First-principles data

1. PdSe2 (C2/c, no. 15), point defect Zn_i: a hydrogen-like model (on r2SCAN's band mass) (remark: a hydrogen-like estimate) EC − ED 0.01 eV, deepest defect energy level (above the VBM or below the CBM, whichever is closer) 0.02 eV
2. chalcopyrite In0.5Al0.5As, point defect H_i: r2SCAN, against HSE06's band edges EC − ED 0.58 eV, acceptor ionisation energy (EA − EV) 0.98 eV, deepest defect energy level (above the VBM or below the CBM, whichever is closer) 0.58 eV, formation energy of H_i⁺ at the VBM 1.06 eV
3. BaHf(BO3)2 (R-3c, no. 167), point defect v_O: r2SCAN, against HSE06's band edges EC − ED 3.05 eV, acceptor ionisation energy (EA − EV) 5.40 eV, deepest defect energy level (above the VBM or below the CBM, whichever is closer) 3.05 eV